DFT results

At the r²SCAN shifted to the HSE06 gap level, Na3Sc3TeS8 [No. 166] shows a computed absorption threshold measured from the band-gap energy of 0.31 eV, an absorption threshold for vertical transitions at α = 10 μm⁻¹ of 2.65 eV, a direct contribution to the absorption coefficient at 589 nm of 0.00 per μm and an ideal solar cell efficiency η (thickness L = 0.5 μm, direct absorption) of 9.3 %.

According to r2SCAN meta-GGA, Hg2Tl6Sb [No. 189] has an interband contribution to ε2 at 3 eV of 11 and an interband contribution to ε2 at 5 eV of 3.3.

At the r2SCAN meta-GGA level, NbRhB3 [No. 63] shows a volume per atom of 9 Å³ per atom.

According to r²SCAN with HSE06 band edges, a vacant bismuth site in BiBO3 [No. 14] (in the growth that favours it most) has a ΔEf(q = +1) with the Fermi energy at the VBM of 4.71 eV, a ΔEf(q = -2) with the Fermi energy at the VBM of 6.37 eV and a ΔEf(q = -3) with the Fermi energy at the VBM of 7.70 eV.